Simulation summary

In3Bi3Te5Se (Cm, No. 8)
functional: GGA-PBEsol
volume of the conventional unit cell: 774.5 Å³
number of formula units Z: 2

Cu2InGaO4 (P-6m2)
functional: PET-MAD-S 1.6 (machine-learned potential)
unit cell volume: 196.2 Å³
number of formula units Z: 2
volume per atom: 12.26 Å³

SrLaCo (Cmcm, No. 63)
functional: GGA-PBEsol
volume of the unit cell: 367.4 Å³
number of atoms in the cell: 12

BaAg2O2 (I41/amd)
functional: r2SCAN+rVV10
cell volume V: 362.2 Å³
number of atoms in the cell: 20

GaPH4Cl4 (I41/a, No. 88)
functional: r2SCAN+rVV10
unit cell volume: 791.2 Å³
number of atoms in the cell: 40

ordered Mg0.5Zn0.5InAsSe (Pm, No. 6)
functional: GGA-PBEsol
cell volume V: 211.5 Å³
number of atoms in the cell: 8

Cd2BiSbO6 (R3, No. 146)
functional: LDA
unit cell volume (hexagonal axes, 30 atoms): 405.1 Å³

Sr3Bi2Fe2O9 (Aem2, No. 39)
functional: r2SCAN+U
cell volume V (Z = 4): 1000 Å³